{"formula": "In2STe2", "sg": "R-3m, rhombohedral", "xc": "DFT-r2SCAN", "DOS within ~0.2 eV of EF [states/eV per atom]": 0.225}
{"formula": "a-Si-Ca-O-N (cation ratio Si:Ca = 56:44, N/(N+O) = 0.31)", "xc": "r²SCAN+rVV10", "remark": "a learned potential made the glass", "Cahill–Pohl κ_min at 300 K [W/m·K]": 1.2, "high-temperature limit of the Cahill-Pohl minimum thermal conductivity [W/m·K]": 1.4, "longitudinal acoustic velocity [km s⁻¹]": 6.79, "transverse sound velocity vt [km s⁻¹]": 3.72}
{"formula": "TiP2Se6", "sg": "Fdd2, orthorhombic", "xc": "r²SCAN+rVV10", "DOS effective mass md* of the conduction band [mₑ]": 5.1, "effective density of states in the conduction band at 300 K [cm⁻³]": 2.9e+20, "E_CB2 − E_CB1 [eV]": 0.00, "effective mass (holes) [mₑ]": 1.7, "hole density-of-states effective mass [mₑ]": 4.0, "Nv at 300 K [cm⁻³]": 2e+20}
{"formula": "HfPo", "sg": "P63/mmc, hexagonal", "case": "(10-10) surface plane, 9.6 Å thick layer", "xc": "r²SCAN+SOC", "DOS within ~0.2 eV of EF [states/eV per atom]": 0.725}